Simulation summary

At the PBEsol+DMFT level, VW3CN3 in Amm2 shows an electronic heat capacity coefficient of 8.640 mJ/(mol K²). According to PBEsol+DMFT, YRuGeSi2 in Fmm2 has an electronic heat capacity coefficient of 4.755 mJ/(mol K²). At the PBEsol+DMFT level, Pd3Co2In2 in C2/m (+3% biaxial strain in the (100) plane) shows an electronic heat capacity coefficient of 87.57 mJ/(mol K²). According to PBEsol+DMFT, RuCoPtPd in Pmmm (on the lattice of FeCoPtPd) has an electronic heat capacity coefficient of 32.064 mJ/(mol K²). According to PBEsol+DMFT, Sc3Fe2Cu6Ni in R-3m has an electronic heat capacity coefficient of 83.35 mJ/(mol K²). At the PBEsol+DMFT level, the Hf2TiN2(001) surface in C2/m (5.6 Å film) shows an electronic heat capacity coefficient of 6.430 mJ/(mol K²). At the PBEsol+DMFT level, Y2Co5P2 in P4/mmm shows an electronic heat capacity coefficient of 24.705 mJ/(mol K²). At the PBEsol+DMFT level, CoNiGa2 in P4/mmm (1 + 1 superlattice) shows an electronic heat capacity coefficient of 6.140 mJ/(mol K²). At the PBEsol+DMFT level, the (110) surface of Ti4AlSb in C2/m (3.4 Å film) shows an electronic heat capacity coefficient of 31.218 mJ/(mol K²). At the PBEsol+DMFT level, Pd in Fm-3m shows an electronic heat capacity coefficient of 6.753 mJ/(mol K²). In experiments on Pd (Fm-3m), the Sommerfeld coefficient is 9.42 mJ/(mol K²) (low-temperature calorimetry). According to PBEsol+DMFT, Ti2MnPt2CoAl2 in C222 (C222 order) has an electronic heat capacity coefficient of 33.920 mJ/(mol K²). At the PBEsol+DMFT level, MnGa2Al6 in P-62m (-1% uniaxial strain along [0001]) shows an electronic heat capacity coefficient of 7.308 mJ/(mol K²). At the PBEsol+DMFT level, MnP-type PdSi in Pnma (-2.4% biaxial strain in the (100) plane) shows an electronic heat capacity coefficient of 1.058 mJ/(mol K²). At the PBEsol+DMFT level, Hf2RuAl3 in R-3m shows an electronic heat capacity coefficient of 13.416 mJ/(mol K²). According to PBEsol+DMFT, IrCo in I41/amd has an electronic heat capacity coefficient of 10.574 mJ/(mol K²). According to PBEsol+DMFT, Hf2Mo3Fe in R-3m (on the lattice of Hf2Mn3Fe) has an electronic heat capacity coefficient of 12.744 mJ/(mol K²).